[GGA-PBE] La2CoMnO6 in P21/c: total magnetization per formula unit = 6.0 μ_B
[r2SCAN+rVV10] K2CeU2Se6 in C2/m: total magnetization per formula unit = 6.00 μ_B